Calculations on orthorhombic BaCoAl₄ [Pmma, orthorhombic] with r2SCAN yield a mean imaginary dielectric constant ε₂ due to interband transitions at wavelengths of 800 to 2500 nm of 24.
With r2SCAN, we obtain for shandite-type Rh₃Pb₂S₂ (remark: metallic, and in good metals electrons carry most of the heat) a Pugh's ratio B/G of 2.11, a longitudinal wave speed c_L of 3.98 km/s, a shear wave velocity of 2.15 km/s, an average speed of sound of 2.40 km/s, a characteristic Debye temperature Θ of 267 K and a minimum lattice thermal conductivity of 0.65 W m⁻¹ K⁻¹.
With LDA, we obtain for Al2GaB2P5 [Cm] (+4.5% uniaxial strain along [010], other dimensions held) a calculated energy gap of 0.6 eV.
With PBEsol, we obtain for MgYPt2 [Fm-3m] a V/N of 18 A^3/atom.
With N12, we obtain for TiAlSi [P3212] (remark: without LO-TO splitting) a maximum zone-center phonon frequency (no LO-TO splitting) of 382 cm^-1.
Calculations on monoclinic C₁₂H₁₂N₆O₈ [P2₁/c, monoclinic] with HSE06 yield a calculated energy gap of 3.5 eV.
With r2SCAN+U+rVV10, we obtain for the (10-11) surface of NaMnCl3 [R-3] a surface energy γ of 0.4 J m⁻².
With r2SCAN, we obtain for orthorhombic RhInSn₂ [Cmcm, orthorhombic] an average Rh Bader charge of -0.89 e, an average In Bader charge of 0.48 e and an average Sn Bader charge of 0.21 e.
With r2SCAN+rVV10, we obtain for rhombohedral Pb₄MgSe₅ [R3̄m, rhombohedral] a CBM effective mass of 0.25 mₑ.
With HSE06, we obtain for triclinic C₁₈H₁₁IN₂O [P1̄, triclinic] a calculated energy gap of 2.8 eV.
Calculations on tetragonal Ti₂FeNiPt₂Al₂ [P4̄m2, tetragonal] with r2SCAN (remark: metallic, and in good metals electrons carry most of the heat) yield a Pugh's ratio B/G of 2.97, a longitudinal wave speed c_L of 5.27 km/s, a shear wave velocity of 2.54 km/s, an average speed of sound of 2.86 km/s, a characteristic Debye temperature Θ of 353 K and a minimum lattice thermal conductivity of 0.99 W m⁻¹ K⁻¹.
Calculations on Gd(SO4)Cl [P21/c] with r2SCAN yield a stiffness coefficient c11 of 119 GPa, a stiffness coefficient c12 of 49.3 GPa, a stiffness coefficient c13 of 19.3 GPa, a stiffness coefficient c22 of 164 GPa, a stiffness coefficient c23 of 48.1 GPa and a stiffness coefficient c33 of 119 GPa.
With r2SCAN, we obtain for rhombohedral Ag₆IrF₁₂ [R3̄, rhombohedral] an Ag c-axis RMS displacement at 298 K of 0.140 angstrom, an rms thermal displacement of Ag atoms normal to the c axis at 298 K of 0.142 angstrom, an Ir c-axis RMS displacement at 298 K of 0.114 angstrom, an rms thermal displacement of Ir atoms normal to the c axis at 298 K of 0.116 angstrom, a F c-axis RMS displacement at 298 K of 0.170 angstrom and an rms thermal displacement of F atoms normal to the c axis at 298 K of 0.171 angstrom.
With r2SCAN+U, we obtain for orthorhombic Fr₂MnV₂O₆Br₂ [Cmm2, orthorhombic] an average manganese spin moment with its induced spin polarisation included of 5 μ_B.
Calculations on Tb3FeGaS7 [P63] (at 300 K) with r2SCAN yield a κ_ph ∥ a of 0.66 W m⁻¹ K⁻¹, a phonon thermal conductivity along b of 0.66 W m⁻¹ K⁻¹ and a κ_ph ∥ c of 1.2 W m⁻¹ K⁻¹.
Calculations on orthorhombic Y₂NpO₆ [Immm, orthorhombic] with HSE06 yield a calculated minimum direct energy gap of 2.57 eV and a calculated E_g^SOC of 2.13 eV.
Calculations on hexagonal SrTa₄O₁₁ [P6₃22, hexagonal] with r2SCAN yield an incompressibility of 188 GPa.
With r2SCAN+rVV10, we obtain for Ti-terminated Ti₂AlN (0001) covered by Ag (001) a W_sep of 3.17 J m⁻², an adhesion energy W_ad (capped at twice the metal's surface energy) of 2.59 J m⁻², a contact angle θ of 0 ° and an interface distance d_int of 2.30 angstrom.
With PBEsol, we obtain for trigonal RhCo [P3̄m1, trigonal] (remark: without LO-TO splitting) a maximum zone-center phonon frequency (no LO-TO splitting) of 278 cm^-1.
Calculations on mobile holes (h⁺) in monoclinic AgGa(SO₄)₂ [C2/m, monoclinic] with HSE06 + spin-orbit coupling (remark: The holes are so heavy that they may hop rather than move in bands, which the calculation assumes) yield a Seebeck coefficient at 300 K and a carrier concentration of 1e+18 cm⁻³ of 765 μV/K, a Seebeck coefficient at 300 K and a carrier concentration of 1e+19 cm⁻³ of 567 μV/K, a Seebeck coefficient at 300 K and a carrier concentration of 1e+20 cm⁻³ of 369 μV/K and a Seebeck coefficient at 300 K and a carrier concentration of 1e+21 cm⁻³ of 173 μV/K.
With HSE06, we obtain for a (001)-cut slab of Pd₂Ni (about 12 Å thick ({110} on the underlying cubic axes)) a work function Φ of 4.2 eV.
With PBEsol, we obtain for monoclinic NaAuSe₂ [C2/m, monoclinic] a formation enthalpy of -0.5 eV atom⁻¹.
Calculations on orthorhombic Y₅Sc₄ [Fmmm, orthorhombic] with r2SCAN yield a formation enthalpy of 0.1 eV atom⁻¹.
With SCAN+rVV10, we obtain for I at the Te position (I(Te)) in rhombohedral Sb₂Se₂Te [R3̄m, rhombohedral] (1 in 7) (remark: doubtful: it includes the strain energy of another functional's geometry) an energy of substitution of 0.0 eV.